First-principles data

- cristobalite-type BAsO4, As-on-B antisite defect: r2SCAN with HSE06 band edges (remark: further charges may be stable) double donor level (2+/+) above E_v 2.97 eV, double donor level (2+/+) below E_c 3.89 eV, donor level (+/0) above E_v 3.06 eV, donor level (+/0) below E_c 3.80 eV
- alpha-TiNI, N-on-I antisite defect: HSE06 (remark: further charges may be stable) transition level (0/2−) above E_v 0.37 eV, transition level (0/2−) below E_c 0.18 eV
- Cd2GeP4 (Pnma, #62), Se on the P site, site 4c at 0.1 0.25 0.96: HSE06 donor level (+/0) above E_v 1.24 eV, donor level (+/0) below E_c 0.02 eV
- amorphous Si3N4, Sc on Si's site, mean over sites: HSE06 (remark: this method failed its lab check in oxides; a learned potential made the glass; the carrier often lies away from the defect) acceptor level (0/−) above E_v 0.70 eV, acceptor level (0/−) below E_c 3.51 eV
- Be2SnSiAs4 (I-4, #82), As vacancy: r2SCAN with HSE06 band edges donor level (+/0) above E_v 0.38 eV, donor level (+/0) below E_c 0.94 eV, acceptor level (0/−) above E_v 0.98 eV, acceptor level (0/−) below E_c 0.33 eV
- orthorhombic BeSiN2 (Pna2_1, #33), H at an interstitial site: HSE06 transition level (+/−) above E_v 3.92 eV, transition level (+/−) below E_c 2.58 eV
- breyite (CaSiO3) (P-1, #2), P on the Si site, site 2i at 0.27 0.77 0.98: DD-RSH-CAM transition level (+/−) above E_v 6.91 eV, transition level (+/−) below E_c 1.96 eV
- alpha-MoO3 (Pnma), interstitial H: HSE06 (remark: further charges may be stable) donor level (+/0) above E_v 2.48 eV, donor level (+/0) below E_c 1.06 eV